DFT-r2SCAN predicts that silver at the indium position in tetragonal Ti2In (I4/mmm) (1 of 9 replaced) has a density of states within about 0.4 eV of the Fermi level of 0.853 states/eV per atom.
MACE-MPA-0 (machine-learned potential) predicts that trigonal Sc2GeS (P3m1) has a shear modulus (Hill average) of 35.97 GPa, a Young's modulus (Hill average) of 93.69 GPa, an elastic constant C11 of 97.96 GPa, an elastic constant C12 of 55.82 GPa, an elastic constant C13 of 69.05 GPa and an elastic constant C33 of 151.2 GPa.
r2SCAN with HSE06 band edges gives the strontium vacancy in orthorhombic Sr4RhTaO8 (Cmmm) (4j site at (0, 0.15, 0.5), most favorable growth conditions for the defect) (remark: further charges may be stable) a formation energy with Fermi level at valence band top (charge -1) of 2.52 eV and a formation energy with Fermi level at valence band top (charge -2) of 3.42 eV.
r2SCAN+rVV10 with HSE06 band edges predicts that cubic LaSb (100) deposited on tetragonal YPO4 (110) (remark: this method failed a lab check: a barrier's change between two metals on one substrate) has an electron barrier of 2.48 eV and a hole barrier of 5.39 eV.
r2SCAN+rVV10 predicts that antiferroelectric PbZrO3 (100) deposited on orthorhombic perovskite YScO3 (001) has a work of separation of 1.19 J/m², a shortest distance across of 2.10 Å and an interface dipole of -0.303 eV.
r2SCAN+U gives triclinic Ca2Cr(PO4)2·2H2O (P-1) a mean Bader charge (Ca) of 1.66 e, a mean Bader charge (Cr) of 1.54 e, a mean Bader charge (H) of 0.65 e, a mean Bader charge (P) of 3.86 e and a mean Bader charge (O) of -1.52 e.
DFT-r2SCAN predicts that monoclinic CoInTiSe3 (P21/m) has an elastic constant (C11) of 44.2 GPa, an elastic constant (C12) of 9.9 GPa, an elastic constant (C13) of 18.6 GPa, an elastic constant (C22) of 92.8 GPa, an elastic constant (C23) of 17.4 GPa and an elastic constant (C33) of 67.9 GPa.
r2SCAN+rVV10 gives tetragonal lithium zinc thiophosphate (I-4) a density of 2.63 g/cm³, an energy above competing phases of -2 meV/atom and a cohesive energy of 3.52 eV/atom.
DFT-r2SCAN gives orthorhombic Cs2Pd3S4 (Fmmm) a net moment of 0.00 μB per atom.
r2SCAN+rVV10 predicts that VS2 (P63mc) has an electrons per atom (filled shells, V 3d) of 3.8, a band centre from the valence band top (filled shells, V 3d) of -2.77 eV, an electrons per atom (filled shells, S 3p) of 4.4 and a band centre from the valence band top (filled shells, S 3p) of -3.39 eV.
r2SCAN+rVV10 gives Rb3BeCl5 (I4/mcm) a mean Bader basin volume (Rb) of 27.1 Å³, a mean Bader basin volume (Be) of 1.8 Å³ and a mean Bader basin volume (Cl) of 33.4 Å³.
HSE06 with spin–orbit coupling gives trigonal W3Se2S4 (P3m1) a undoped conductivity over relaxation time (600 K) of 0.00026 ×10¹⁸ per Ω m s and a undoped conductivity over relaxation time (900 K) of 0.012 ×10¹⁸ per Ω m s.